HSEsol run on orthoferrite SmFeO3 (Pnma) (remark: 4f levels left out) finished: theoretical energy gap = 3.51 eV [experimental value: optical gap 2.06 eV]
r²SCAN+U+rVV10 run on MnSbF2 (R-3m) finished: L* (CIELAB colour) = 76, colour parameter a* = -10, CIELAB yellow-blue coordinate b* = -8, colour coordinate C* (CIELAB) = 13
MACE-MPA-0 (machine-learned potential) run on La6 N4 S1 Te1 (C2/m, No. 12) finished: lowest zone-center optical phonon frequency (negative if imaginary) = 58.18 cm⁻¹
r2SCAN meta-GGA run on CsNa2BN2 (I4/mmm) finished: electron effective mass in the ab plane = 0.37 mₑ, electron mass parallel to the c-axis = 0.87 mₑ
r2SCAN meta-GGA run on O1 Pt1 Y3 (Cmcm, No. 63) finished: DOS(EF) (with SOC) = 0.64 per eV per atom, cohesion energy calculated with SO coupling = 5.87 eV/atom
r²SCAN+U run on B4 Ni1 O10 Y2 (P21/c, No. 14) finished: vibrational free energy at 50 K = 104 meV atom⁻¹, vibrational free energy at 100 K = 103 meV atom⁻¹, vibrational free energy at 200 K = 99 meV atom⁻¹, vibrational free energy at 298 K = 90 meV atom⁻¹, vibrational free energy at 600 K = 33 meV atom⁻¹, vibrational free energy at 1000 K = -92 meV atom⁻¹
r²SCAN+rVV10 run on Ag3 Te4 V1 (Pmn21, No. 31) finished: avg. Bader charge (Ag) = 0.17 e, avg. Bader charge (V) = 1.18 e, avg. Bader charge (Te) = -0.42 e
r2SCAN meta-GGA run on La2 Mg3 Sn4 (Cmce, No. 64) finished: lanthanum electric field gradient (Vzz) = -1.96 ×10²¹ V/m², electric field gradient asymmetry η at the lanthanum nucleus = 0.97, magnitude of the La quadrupole coupling constant = 9.77 MHz, La NQR frequency ν_NQR (highest line) = 1.88 MHz
r²SCAN+rVV10 run on K1 Sc1 Se5 U1 (Cmcm, No. 63) finished: potassium electric field gradient (Vzz) = -0.73 ×10²¹ V/m², electric field gradient asymmetry η at the potassium nucleus = 0.03, magnitude of the K quadrupole coupling constant = 1.06 MHz, K NQR frequency ν_NQR (highest line) = 0.529 MHz, scandium electric field gradient (Vzz) = 1.68 ×10²¹ V/m², electric field gradient asymmetry η at the scandium nucleus = 0.34
r²SCAN+rVV10 run on amorphous Ta59La41 oxide (remark: a learned potential made the glass) finished: minimum thermal conductivity κ_min at 300 K from the Cahill model = 0.73 W/m-K, high-temperature limit of the Cahill-Pohl minimum thermal conductivity = 0.79 W/m-K, longitudinal sound speed cL = 4.13 km/s, transverse sound speed cT = 2.13 km/s
r2SCAN meta-GGA run on tetragonal barium tungstate, at 1.5 GPa finished: theoretical minimum direct band gap = 5.293 eV
r2SCAN meta-GGA run on Co2 Ni1 Pd6 (C2/m, No. 12) finished: magnitude of the Ni quadrupole coupling constant = 11.3 MHz, Ni NQR frequency ν_NQR (highest line) = 6.35 MHz
r2SCAN meta-GGA run on Sm2Fe3Si5 (P4/mnc) finished: avg. Bader charge (Sm) = 1.44 e, avg. Bader charge (Fe) = -0.33 e, avg. Bader charge (Si) = -0.38 e
r²SCAN+rVV10 run on P1 Sc1 Sr1 (P4/nmm, No. 129) finished: strontium electric field gradient (Vzz) = -4.26 ×10²¹ V/m², electric field gradient asymmetry η at the strontium nucleus = 0.00, magnitude of the Sr quadrupole coupling constant = 31.4 MHz, Sr NQR frequency ν_NQR (highest line) = 5.24 MHz, scandium electric field gradient (Vzz) = 0.58 ×10²¹ V/m², electric field gradient asymmetry η at the scandium nucleus = 0.00
r²SCAN+rVV10 with HSE06 band edges run on Mo1 S4 W1 (Cmm2, No. 35), S-on-Mo antisite finished: (0/1-) defect level above the top of the valence band = 0.78 eV, (0/1-) defect level below the bottom of the conduction band = 0.76 eV, (1-/2-) defect level above the top of the valence band = 1.30 eV, (1-/2-) defect level below the bottom of the conduction band = 0.23 eV
r2SCAN meta-GGA run on Ba1 Cd1 O2 (Pnma, No. 62) finished: net magnetic moment μ = 0.00 μ_B/atom